First-principles data

Crystal, Symmetry, Functional, Cohesive energy [eV per atom]
K2ZnC4N4, "Fd-3m, no. 227", r²SCAN+rVV10, 5.06